Computed values

formula; symmetry; functional; result
La4CO2S; P2/m; r2SCAN; "CIE 1976 lightness 52; CIELAB a* 11; colour coordinate b* 8; CIE 1976 a,b chroma 13"
YHfPt; Pnma; r2SCAN; "CIE 1976 lightness 73; CIELAB a* 2; colour coordinate b* 8; CIE 1976 a,b chroma 8"
Ho2Te5; Cmcm; r2SCAN+rVV10; "CIE 1976 lightness 67; CIELAB a* 22; colour coordinate b* 7; CIE 1976 a,b chroma 23"
TaNi3Zn2; P4/mmm; r2SCAN; "CIE 1976 lightness 79; CIELAB a* 5; colour coordinate b* 7; CIE 1976 a,b chroma 9"
Sn5Te7; P-3m1; r2SCAN+rVV10; "CIE 1976 lightness 75; CIELAB a* -4; colour coordinate b* -5"
Ta3AsS3; P6_3/m; r2SCAN; "CIE 1976 lightness 70; CIELAB a* -2; colour coordinate b* 1; CIE 1976 a,b chroma 2"
HgH2F3; P2_1/m; r2SCAN+rVV10; "CIE 1976 lightness 66; CIELAB a* -5; colour coordinate b* 14; CIE 1976 a,b chroma 15"
Tb2Ti3Si4; P41212; r2SCAN; "CIE 1976 lightness 74; CIELAB a* -1; colour coordinate b* 3; CIE 1976 a,b chroma 3"
YPt3P; P4mm; r2SCAN; "CIE 1976 lightness 79; CIELAB a* 2; colour coordinate b* 4; CIE 1976 a,b chroma 5"
Y2Cu4AgGa3; P-4m2; r2SCAN; "CIE 1976 lightness 84; CIELAB a* 2; colour coordinate b* 29; CIE 1976 a,b chroma 29"
Pt3ZnB; C2/m; r2SCAN; "CIE 1976 lightness 80; CIELAB a* 1; colour coordinate b* 5; CIE 1976 a,b chroma 6"
NbV3Ga2; C2/m; r2SCAN; "CIE 1976 lightness 79; CIELAB a* 1; colour coordinate b* 0.00; CIE 1976 a,b chroma 1"